Simulation summary

Zr2SiAsTe2 [#115] by r²SCAN+rVV10 -> single-crystal elastic constant C11 165 GPa, single-crystal elastic constant C12 37.4 GPa, single-crystal elastic constant C13 23.3 GPa, single-crystal elastic constant C33 43.7 GPa, single-crystal elastic constant C44 22.7 GPa, single-crystal elastic constant C66 69.0 GPa
CuAuSr2 [#11] by GGA-PBEsol -> bulk modulus B 37 GPa
Ag16Ca6P [#229] by r2SCAN meta-GGA -> electric field gradient Vzz at Ca -2.94 ×10²¹ V/m², ηQ(Ca) 0.00, Ca NQCC (absolute value) 2.90 MHz, maximum calcium nuclear quadrupole resonance (NQR) frequency 0.621 MHz, electric field gradient Vzz at P 0.00 ×10²¹ V/m²
HfMo2 [Fd-3m] by BEEF-vdW -> total magnetic moment per atom 0.00 μB per atom
rock-salt YN [#225] by HSE06 hybrid DFT -> E_form -1.82 eV atom⁻¹; vs measured: formation enthalpy = -71.5 kcal/mol (fcc, 298 K)
AlZr3C [#221] by PET-MAD-S 1.6 (machine-learned potential) -> lowest optical phonon frequency at Γ (imaginary shown as negative) 182.4 1/cm
CaSc2Zn9 [R-3m] by r2SCAN meta-GGA -> abs. cross section per particle volume (small sphere in water, 400–700 nm) 20 μm²/μm³, abs. cross section per particle volume (small sphere in water, 700–1350 nm) 4.7 μm²/μm³
AlScO3 [#11] by r2SCAN meta-GGA -> rms displacement of O along the a axis at 298 K 0.073 Å, O rms displacement from equilibrium along b, ⟨u_b²⟩^(1/2), at 298 K 0.068 Å, O c-axis RMS displacement at 298 K 0.074 Å